Task: estimate the PET-OMAD-S (machine-learned potential) result for In5GaAs2Sb4 in Pm.
Answer: unit cell volume (Z = 1) 300.2 Å³ and volume per atom 25.02 Å³

Q: What does r2SCAN+rVV10 give for GdIBrCl in C2/m?
A: The unit cell volume (Z = 4) is 475.8 Å³ and the volume per atom is 29.74 Å³.